Simulation summary

r2SCAN+rVV10 gives monoclinic GeClF [P2$_1$] a magnetic moment per formula unit of 0.00 μB.
vdW-DF-cx predicts that trigonal K$_2$Na$_4$Sr$_{12}$O$_{15}$ [P-3m1] has a magnetic moment of 0.00 μB per formula unit.
r2SCAN+rVV10 predicts that triclinic CsPO$_2$S [P-1] has a net magnetic moment of 0.00 μB per formula unit.
RPBE gives hexagonal Ti$_5$Ge$_3$ [P6$_3$/mcm] a total magnetic moment of 0.00 μB/formula unit.
DFT-PBE gives CsGaSiS4 [I222] a total spin moment per formula unit of 0.00 μB.
HSEsol predicts that zinc-blende GeSi [F-43m] has a total spin moment of 0.00 μB/formula unit.
DFT-r2SCAN gives orthorhombic Hf$_{12}$Os$_9$Ag$_5$ [Cmmm] a net magnetic moment of 0.00 μB/formula unit.
DFT-HSE06 gives MnIrZn4 [C2/m] a total spin moment per formula unit of 0.00 μB.
DFT-r2SCAN predicts that orthorhombic BaRh$_2$P$_4$ [Fddd] has a net moment m per formula unit of 0.00 μB.
r2SCAN+U predicts that Mg2NiCo2O5 [P-1] has a net magnetic moment of 6.0 μB per formula unit.
optB86b-vdW+U gives trigonal SrEuCu$_2$As$_2$ [P-3m1] (remark: another spin order may be lower) a total spin moment per formula unit of 7.02 μB.
DFT-r2SCAN predicts that tetragonal Ti$_2$NbAl$_5$ [I4/mmm] has a magnetic moment of 0.00 μB per formula unit.